Computed values

- FeCoGaSi [F-43m]: r²SCAN, quasi-harmonic to first order, at constant pressure, with the electrons' part, if any heat capacity at constant pressure at 300 K (r2SCAN) 92.8 J/(mol K)
- 2H delafossite CuInO2: r²SCAN, quasi-harmonic to first order, at constant pressure heat capacity at constant pressure at 300 K (r2SCAN) 80.8 J/(mol K)
- rock-salt TiC [Fm-3m]: r²SCAN, quasi-harmonic to first order, at constant pressure, with the electrons' part, if any heat capacity at constant pressure at 300 K (r2SCAN) 34.6 J/(mol K); vs measured: heat capacity = 8.08 cal/(mol K) (298.15 K, low-temperature calorimetry)
- calcite-type AlBO3: r²SCAN, quasi-harmonic to first order, at constant pressure heat capacity at constant pressure at 300 K (r2SCAN) 70.0 J/(mol K)